Simulation summary

When Mg5Au4Ga (space group P4/mmm) is calculated with r2SCAN meta-GGA, the density of states at the Fermi level with spin-orbit coupling is 0.29 per eV per atom.
We ran r2SCAN meta-GGA on Sc2IrPdGa4 (space group Amm2) and found that its density of states at the Fermi level with spin-orbit coupling is 0.50 per eV per atom.
When Ir7Si (space group Fm-3m) is calculated with r2SCAN meta-GGA, the density of states at the Fermi level with spin-orbit coupling is 0.59 per eV per atom and the E_coh with spin-orbit coupling is 6.28 eV per atom.
When SnNi6Ti (space group P4/mmm) is calculated with r2SCAN meta-GGA, the density of states at the Fermi level with spin-orbit coupling is 0.30 per eV per atom.
We ran r2SCAN meta-GGA on Mg2Au8In (space group Immm) and found that its density of states at the Fermi level with spin-orbit coupling is 0.28 per eV per atom.
When SnAu2Pd3 (space group Cmmm) is calculated with r2SCAN meta-GGA, the density of states at the Fermi level with spin-orbit coupling is 0.33 per eV per atom.
We ran r2SCAN meta-GGA on Al4Ta5 (space group P6_3/mcm) and found that its density of states at the Fermi level with spin-orbit coupling is 0.30 per eV per atom and its E_coh with spin-orbit coupling is 6.02 eV per atom.
When Ga2Pt2Y (space group I4/mmm) is calculated with r2SCAN meta-GGA, the density of states at the Fermi level with spin-orbit coupling is 0.51 per eV per atom.